Calculated properties

PBE gives RbMoF6 (space group P42/mcm) a maximum atomic magnetic moment μ_max of 0.51 Bohr magnetons, a magnetic polarization J of 0.00 T and an energy change from FM to the most stable non-FM ordering of 0.0 meV per magnetic atom.
r2SCAN+U predicts that monoclinic Cr3AlO6 (space group P2) has a maximum atomic magnetic moment μ_max of 2.39 Bohr magnetons, a magnetic polarization J of 0.00 T and an energy change from FM to the most stable non-FM ordering of -47 meV per magnetic atom.
r²SCAN predicts that tetragonal Fe2CaSi2 (space group I4/mmm) has a maximum atomic magnetic moment μ_max of 2.35 Bohr magnetons, a magnetic polarization J of 0.00 T, a modulus of the electron spin polarization P(EF) of 0.0 % and an energy change from FM to the most stable non-FM ordering of -8 meV per magnetic atom.
r2SCAN+U predicts that monoclinic Cr2MnO7 (space group C2) has a maximum atomic magnetic moment μ_max of 4.05 Bohr magnetons, a magnetic polarization J of 0.41 T and an energy change from FM to the most stable non-FM ordering of 0.0 meV per magnetic atom.
r2SCAN+rVV10 gives monoclinic CrN2H4 (space group C2/c) a maximum atomic magnetic moment μ_max of 2.94 Bohr magnetons, a magnetic polarization J of 0.00 T and an energy change from FM to the most stable non-FM ordering of -155 meV per magnetic atom.
r2SCAN+U predicts that cubic WCrF6 (space group Fm-3m) has a maximum atomic magnetic moment μ_max of 2.36 Bohr magnetons, a magnetic polarization J of 0.00 T and an energy change from FM to the most stable non-FM ordering of -102.2 meV per magnetic atom.
r2SCAN+U+rVV10 predicts that schafarzikite-type NiSb2O4 has a maximum atomic magnetic moment μ_max of 1.70 Bohr magnetons, a magnetic polarization J of 0.00 T and an energy change from FM to the most stable non-FM ordering of -7 meV per magnetic atom.
r2SCAN+rVV10 gives monoclinic MnSb2S4 (space group P21/m) a maximum atomic magnetic moment μ_max of 4.26 Bohr magnetons, a magnetic polarization J of 0.00 T and an energy change from FM to the most stable non-FM ordering of -13.1 meV per magnetic atom.